First-principles data

Calculations on tongbaite (Cr3C2) with HSEsol yield a μ_spin(Cr) of 2.21 Bohr magnetons and a μ_spin(C) of 0.17 Bohr magnetons.